Simulation summary

Calculations on MgAg<sub>6</sub>Al<sub>3</sub> (#11) with r²SCAN yield an electronic density of states at the Fermi level N(E<sub>F</sub>) of 0.22 per eV per atom.

With r²SCAN, we obtain for TaRh<sub>6</sub>Ga<sub>5</sub> (#65) an electronic density of states at the Fermi level N(E<sub>F</sub>) of 0.31 per eV per atom.

Calculations on Mg<sub>2</sub>Ru<sub>5</sub>P<sub>3</sub> (#36) with r²SCAN yield an electronic density of states at the Fermi level N(E<sub>F</sub>) of 0.37 per eV per atom.

Calculations on Ca<sub>2</sub>PtIn (#38) with r²SCAN yield an electronic density of states at the Fermi level N(E<sub>F</sub>) of 0.52 per eV per atom.

With r²SCAN, we obtain for PdBiAs<sub>2</sub> (#12) an electronic density of states at the Fermi level N(E<sub>F</sub>) of 0.32 per eV per atom.

Calculations on Ag3RuO3F3 (R3) with r²SCAN yield an electronic density of states at the Fermi level N(E<sub>F</sub>) of 0.40 per eV per atom.

Calculations on Ti<sub>4</sub>Fe<sub>2</sub>Ga<sub>5</sub> (#10) with r²SCAN yield an electronic density of states at the Fermi level N(E<sub>F</sub>) of 0.46 per eV per atom.

With r²SCAN, we obtain for Ni<sub>6</sub>RhZn (#69) an electronic density of states at the Fermi level N(E<sub>F</sub>) of 0.83 per eV per atom.

Calculations on Hf4CP2N (P-3m1) with r²SCAN yield an electronic density of states at the Fermi level N(E<sub>F</sub>) of 0.33 per eV per atom.

Calculations on Sc4Mg3Cu (P4/mmm) with r²SCAN yield an electronic density of states at the Fermi level N(E<sub>F</sub>) of 0.77 per eV per atom.

With r2SCAN+rVV10, we obtain for NbTe<sub>2</sub> (#160) an electronic density of states at the Fermi level N(E<sub>F</sub>) of 0.41 per eV per atom.

Calculations on Sr<sub>2</sub>Mg<sub>5</sub>Ag<sub>4</sub> (#71) with r²SCAN yield an electronic density of states at the Fermi level N(E<sub>F</sub>) of 0.48 per eV per atom.

Calculations on Ca2CuAu4Ga3 (P-4m2) with r²SCAN yield an electronic density of states at the Fermi level N(E<sub>F</sub>) of 0.41 per eV per atom.

Calculations on La<sub>4</sub>RuAg (#216) with r²SCAN yield an electronic density of states at the Fermi level N(E<sub>F</sub>) of 0.92 per eV per atom.

Calculations on Sc<sub>3</sub>NiC<sub>4</sub> (#71) with r²SCAN yield an electronic density of states at the Fermi level N(E<sub>F</sub>) of 0.21 per eV per atom.

Calculations on TiRuPtZn (#216) with r²SCAN yield an electronic density of states at the Fermi level N(E<sub>F</sub>) of 0.087 per eV per atom.

Calculations on Ba8RhIn2 (C2/m) with r²SCAN yield an electronic density of states at the Fermi level N(E<sub>F</sub>) of 0.69 per eV per atom.

Calculations on InSn3I8 (R-3m) with r2SCAN+rVV10 yield an electronic density of states at the Fermi level N(E<sub>F</sub>) of 0.11 per eV per atom.

Calculations on CoRh<sub>2</sub>IrO<sub>8</sub> (#10) with r2SCAN+U yield an electronic density of states at the Fermi level N(E<sub>F</sub>) of 0.41 per eV per atom.

Calculations on Sr<sub>2</sub>Cu<sub>4</sub>Zn<sub>3</sub>Ga (#115) with r²SCAN yield an electronic density of states at the Fermi level N(E<sub>F</sub>) of 0.43 per eV per atom.

Calculations on Sc<sub>2</sub>GeTe (#160) with r²SCAN yield an electronic density of states at the Fermi level N(E<sub>F</sub>) of 0.16 per eV per atom.

With r²SCAN, we obtain for W<sub>3</sub>CrB<sub>2</sub> (#42) an electronic density of states at the Fermi level N(E<sub>F</sub>) of 0.63 per eV per atom.

With r²SCAN, we obtain for CaNiGe<sub>2</sub>Si (#107) an electronic density of states at the Fermi level N(E<sub>F</sub>) of 0.32 per eV per atom.

With r²SCAN, we obtain for Ca2Pt9Al16 (Immm) an electronic density of states at the Fermi level N(E<sub>F</sub>) of 0.31 per eV per atom.